Compound  Space group  Functional  Formation energy [eV/atom]
Ge2SbO6  P42/mnm  DFT-r2SCAN  -1.52
Zn5In2S8 (zinc indium sulfide)  No. 119  DFT-r2SCAN  -0.88